Calculated properties

Calculations on ZnMn3O4 (I-42m) with r2SCAN+U yield a net magnetization μ₀M with unconstrained spin directions of 0.00 T and a resultant moment per magnetic site with spin orientations relaxed of 0.00 Bohr magnetons. Calculations on Mn2CuGa (Fm-3m) with r²SCAN yield a net magnetization μ₀M with unconstrained spin directions of 1.03 T and a ΔE = E(FM) − E(lowest order, noncollinear included) of 80 meV per magnetic atom.